{"compound": "In₂CuO₄", "space_group": "I4/mmm", "method": "MACE-MPA-0 (machine-learned potential)", "unit cell volume [Å³]": 166.5, "number of atoms in the cell": 14, "volume per atom [Å³]": 11.89}
{"compound": "Fe₂O(BO₃)", "space_group": "Pc", "method": "r²SCAN+U", "unit cell volume [Å³]": 555.5, "number of formula units Z": 8}
{"compound": "Pt₃SO₃", "space_group": "R-3c", "method": "DFT-r2SCAN", "unit cell volume (hexagonal axes) [Å³]": 593.6, "number of formula units Z": 6, "volume per atom [Å³]": 14.13}
{"compound": "GaAlNSb", "space_group": "P-4m2", "method": "DFT-HSE06", "unit cell volume (8 atoms) [Å³]": 146.8, "volume per atom [Å³]": 18.35}
{"compound": "Pd₂CuIn", "space_group": "P3m1", "method": "optB88-vdW", "unit cell volume [Å³]": 65.47, "number of formula units Z": 1}
{"compound": "tantalum pentoxide (Ta₂O₅)", "space_group": "I4/mmm", "method": "DFT-r2SCAN", "unit cell volume [Å³]": 263.0, "number of formula units Z": 2, "volume per atom [Å³]": 18.78}
{"compound": "Ru₂Ni₃Cu₂", "space_group": "R-3m", "method": "MACE-MPA-0 (machine-learned potential)", "unit cell volume (hexagonal axes, Z = 3) [Å³]": 259.0, "volume per atom [Å³]": 12.33}
{"compound": "Fe₂Hf₃Ta₂O₁₃", "space_group": "Cm", "method": "DFT-PBE", "unit cell volume (40 atoms) [Å³]": 544.8}
{"compound": "Cd₂Hg₂ZnS₅", "space_group": "Cm", "method": "PET-OMAD-S (machine-learned potential)", "unit cell volume (20 atoms) [Å³]": 474.2}
{"compound": "Zr3Cu4Si4", "space_group": "Immm", "method": "DFT-r2SCAN", "unit cell volume (Z = 2) [Å³]": 326.9}
{"compound": "Li₃Fe₂MoO₆", "space_group": "C2/m", "method": "DFT-r2SCAN", "unit cell volume [Å³]": 221.0, "number of atoms in the cell": 24, "volume per atom [Å³]": 9.210}
{"compound": "Li₄PbTiO₆", "space_group": "C2", "method": "DFT-r2SCAN", "unit cell volume [Å³]": 237.8, "number of atoms in the cell": 24}
{"compound": "barium phosphide (Ba₃P₂)", "space_group": "P-3m1", "method": "DFT (LDA)", "unit cell volume [Å³]": 167.3, "number of atoms in the cell": 5}
{"compound": "KAgH₂", "space_group": "I-42d", "method": "DFT-r2SCAN", "unit cell volume [Å³]": 255.2, "number of atoms in the cell": 16}
{"compound": "2H-tin disulfide", "method": "MACE-MPA-0+D3(BJ) (machine-learned potential)", "unit cell volume [Å³]": 66.60, "number of formula units Z": 1}
{"compound": "Sn2SiC", "space_group": "Cm", "method": "MACE-MPA-0 (machine-learned potential)", "unit cell volume [Å³]": 172.2, "number of atoms in the cell": 8}